First-principles data

According to r2SCAN, MgPdPt4Sb (space group P4/mmm) has a C11 of 246 GPa, a C12 of 150 GPa, a C13 of 147 GPa, a C33 of 240 GPa, a C44 of 79.1 GPa and a C66 of 105 GPa.

According to r2SCAN, Zr4NiRu (space group I422, no. 97) has a C11 of 168 GPa, a C12 of 155 GPa, a C13 of 76.4 GPa, a C33 of 150 GPa, a C44 of 22.6 GPa and a C66 of 23.2 GPa.

According to r2SCAN, HfTi2C3 (space group P-3m1, no. 164) has a C11 of 504 GPa, a C12 of 126 GPa, a C13 of 130 GPa, a C33 of 498 GPa, a C44 of 191 GPa and a C14 of 3.2 GPa.

According to r2SCAN+U, Cr2NbV3(PO4)6 (space group P1, no. 1) has a C44 of 59.2 GPa, a C55 of 60.9 GPa, a C66 of 57.7 GPa, a C14 of 3.5 GPa, a C15 of -13.2 GPa and a C16 of -2.5 GPa.